Crystal; Symmetry; Method; Remark; Ratio of bulk to shear moduli (K/G); Longitudinal wave speed c_L [km s⁻¹]; Transverse wave speed c_T [km s⁻¹]; Mean acoustic wave velocity [km s⁻¹]; Debye temperature θ_D [K]; Minimum lattice thermal conductivity κ_min [W m⁻¹ K⁻¹]
orthorhombic Ga4CuCa; #63; r²SCAN; metallic, and in good metals electrons carry most of the heat; 1.73; 4.52; 2.58; 2.87; 328; 0.79
CsCl-type CdYb; -; r²SCAN; metallic, and in good metals electrons carry most of the heat; 1.85; 2.88; 1.61; 1.80; 180; 0.39
tetragonal NpGdO4; #123; r²SCAN; -; 2.56; 5.60; 2.84; 3.18; 404; 1.1
trigonal (NH4)2CrF5·6H2O; #165; r2SCAN+U+rVV10; -; 2.72; 4.92; 2.44; 2.74; 410; 1.4
tetragonal Al6Au2Ba2Ge3; #107; r²SCAN; metallic, and in good metals electrons carry most of the heat; 2.08; 4.02; 2.18; 2.43; 258; 0.59
tetragonal SnBaSb2; #140; r2SCAN+rVV10; metallic, and in good metals electrons carry most of the heat; 1.72; 3.23; 1.85; 2.05; 190; 0.37
Ti3TaCo2; P4/mmm; r²SCAN; metallic, and in good metals electrons carry most of the heat; 2.17; 5.56; 2.97; 3.32; 403; 1.1
orthorhombic Ga3Ir2Ru; #65; r²SCAN; metallic, and in good metals electrons carry most of the heat; 2.37; 5.19; 2.70; 3.02; 376; 1.0
tetragonal BiInSc6; #123; r²SCAN; metallic, and in good metals electrons carry most of the heat; 1.68; 4.70; 2.71; 3.01; 312; 0.68
LaPd2Pt3; P6/mmm; r²SCAN; metallic, and in good metals electrons carry most of the heat; 2.61; 4.35; 2.19; 2.45; 276; 0.69
Ba3Sc2WO9; P-3m1; r²SCAN; -; 1.59; 6.33; 3.70; 4.10; 507; 1.3
Sn7F16; C2/c; r2SCAN+rVV10; -; 1.82; 2.83; 1.59; 1.77; 207; 0.52
cubic SnRuCoMg; #216; r²SCAN; metallic, and in good metals electrons carry most of the heat; 1.63; 5.43; 3.15; 3.50; 422; 1.1
orthorhombic C7H6AgNO2; #33; r2SCAN+rVV10; -; 2.96; 3.19; 1.54; 1.73; 240; 0.76
trigonal VSnMgF6; #163; r2SCAN+U; -; 3.06; 5.12; 2.45; 2.75; 339; 0.95
cubic InAg4Sc; #216; r²SCAN; metallic, and in good metals electrons carry most of the heat; 2.37; 4.19; 2.18; 2.44; 271; 0.66
orthorhombic AlGaInSb3; #44; r2SCAN+rVV10; -; 1.83; 4.19; 2.35; 2.62; 249; 0.51
rhombohedral SnIn2MnO6; #148; r2SCAN+U; -; 2.06; 5.49; 2.98; 3.32; 420; 1.1
monoclinic AlGa2La; #12; r²SCAN; metallic, and in good metals electrons carry most of the heat; 1.35; 5.08; 3.10; 3.43; 366; 0.81
triclinic K2Zn(H2P2O7)2·2H2O; #2; r²SCAN; -; 1.87; 4.19; 2.34; 2.61; 344; 0.97
orthorhombic SnLa5; #65; r²SCAN; metallic, and in good metals electrons carry most of the heat; 1.80; 2.97; 1.68; 1.86; 171; 0.33
monoclinic CH4N5Cl; #9; r2SCAN+rVV10; -; 2.69; 3.87; 1.93; 2.16; 287; 0.85
orthorhombic Cu3SrO4; #65; r²SCAN; -; 2.13; 5.47; 2.94; 3.28; 413; 1.1
orthorhombic AlInMgY; #47; r²SCAN; metallic, and in good metals electrons carry most of the heat; 1.22; 5.27; 3.30; 3.64; 384; 0.83